DFT results

compound	space group	system	theory	remark	result
EuRu2P2	I4/mmm, #139	-	DFT-PBEsol	-	D(E) averaged from about 0.4 eV below to about 0.4 eV above E_F 1.233 states/eV per atom; spin polarisation near the Fermi level 72.12 %; largest local magnetic moment (spin contribution) 6.675 μ_B
Rb2Ho2NpSe6	C2/m, #12	-	r2SCAN+rVV10	4f levels left out	energy above the hull (EAH) 10 meV atom⁻¹; theoretical density 5.66 g/cm³; total magnetization excluding 4f moments 0.00 μB per formula unit
Y2ScRuGa3Ge2	Amm2, #38	-	DFT-r2SCAN	-	small-sphere absorption in water over the 400–700 nm range 8.8 μm²/μm³; small-sphere absorption in water over the 700–1350 nm range 3.2 μm²/μm³
hexagonal diamond Si	P63/mmc	B on Si's site, in the growth that favours it most	r2SCAN with HSE06 band edges	-	defect formation energy at mid-gap 0.64 eV
Ti2MoCu	P4/mmm, #123	-	DFT-PBEsol	-	D(E) averaged from about 0.2 eV below to about 0.2 eV above E_F 0.969 states/eV per atom; Fermi velocity averaged over the Fermi surface 3.128 10⁵ m/s; VRH shear modulus G 48.57 GPa; aggregate Young's modulus Y (VRH) 132.1 GPa; C11 245.7 GPa; C12 137.8 GPa
UMn4P2	P4_2/mnm, #136	-	DFT-r2SCAN	-	formation enthalpy -0.65 eV/atom
LiScNbCoCu2Al3	Pm	-	DFT-PBEsol	-	D(E) averaged from about 0.2 eV below to about 0.2 eV above E_F 0.755 states/eV per atom; VRH shear modulus G 38.91 GPa; aggregate Young's modulus Y (VRH) 104.2 GPa; ν_VRH 0.339; isotropic aggregate V_P 5.588 km/s; transverse elastic wave velocity in the polycrystal 2.760 km/s
ScPd3 on SiGe(001)	-	-	r2SCAN with HSE06 band edges	this method failed its lab check	φ_Bn 0.78 eV; φ_Bp 0.26 eV
Zr2TiNi2Si3	Cmc2_1, #36	-	DFT-HSE06	-	volume 14.8 Å³/atom
MgRuO4	I4_1/a, #88	-	AM05	-	net magnetization 0.17 μ_B/atom
Sr2PtAgSn2	Pmc21	-	DFT-r2SCAN	-	reflectance at 450 nm 48 %; reflectance at 550 nm 44 %; reflectance at 633 nm 38 %; reflectance at 650 nm 42 %
CsSnH	Ama2, #40	+1.5% shear strain between [010] and [100]	evGW@r2SCAN	-	theoretical band gap 1.72 eV
columbium (Nb)	Fddd, #70	-	HISS	-	lowest zone-center optical phonon frequency (negative if imaginary) -36.66 cm-1
CsRbLi3I5	Cm	-	PET-MAD-S 1.6 (machine-learned potential)	-	formation enthalpy -1.66 eV/atom
La2Pt4CuAl3	P-4m2, #115	-	DFT-r2SCAN	-	unscreened Drude plasma energy 4.09 eV; smallest principal value of unscreened ħω_p 2.63 eV; energy of the lowest-lying plasmon 12.84 eV; localised surface plasmon Q factor (−ε_1/ε_2) for 633 nm light 0.41; solar absorptance α_s (opaque) 39 %; T_vis of a 10 nm film 32 %
C8H8O3	P-1	-	r2SCAN+rVV10	-	number of 2p electrons per carbon atom in filled states 2.7; DOS-weighted average of E − E_VBM over occupied C 2p states -4.97 eV; number of 1s electrons per hydrogen atom in filled states 0.6; DOS-weighted average of E − E_VBM over occupied H 1s states -5.93 eV; number of 2p electrons per oxygen atom in filled states 4.6; DOS-weighted average of E − E_VBM over occupied O 2p states -5.00 eV